Simulation summary

We ran r2SCAN shifted to the HSE06 gap on tetragonal Ir₄La₉O₂₄Rb (I4/m, tetragonal) and found that its no(589 nm) is 2.31 and its refractive index along the c axis at 589 nm is 1.99. We ran r2SCAN+rVV10 shifted to the HSE06 gap on tetragonal Cs₂Li₂S₄Ti (P4₂/mcm, tetragonal) and found that its no(589 nm) is 2.12 and its refractive index along the c axis at 589 nm is 2.10. We ran r2SCAN+rVV10 shifted to the HSE06 gap on K3P (P63/mmc) and found that its no(589 nm) is 2.88 and its refractive index along the c axis at 589 nm is 2.99. When monoclinic Li₃Mg₂O₆Sb (C2/m, monoclinic) is calculated with r2SCAN shifted to the HSE06 gap, the refractive index at 589 nm normal to the ab plane is 1.75, the refractive index n along [010] at λ = 589 nm is 1.77 and the a-axis refractive index at 589 nm is 1.78. We ran r2SCAN+rVV10 shifted to the HSE06 gap on CuInUSe3 (Cmcm) and found that its a-axis refractive index at 589 nm is 3.29, its refractive index n along [010] at λ = 589 nm is 3.13 and its refractive index along the c axis at 589 nm is 2.78. When monoclinic ClF₂GeRb (P2₁/m, monoclinic) is calculated with r2SCAN+rVV10 shifted to the HSE06 gap, the refractive index at 589 nm normal to the ab plane is 1.61, the refractive index n along [010] at λ = 589 nm is 1.69 and the a-axis refractive index at 589 nm is 1.94. When orthorhombic CoCsScSe₃ (Cmcm, orthorhombic) is calculated with r2SCAN+rVV10 shifted to the HSE06 gap, the a-axis refractive index at 589 nm is 3.39, the refractive index n along [010] at λ = 589 nm is 2.36 and the refractive index along the c axis at 589 nm is 3.10. We ran r2SCAN shifted to the HSE06 gap on orthorhombic aluminum niobate (AlNbO₄) (Pnc2, orthorhombic) and found that its a-axis refractive index at 589 nm is 2.23, its refractive index n along [010] at λ = 589 nm is 2.25 and its refractive index along the c axis at 589 nm is 2.07.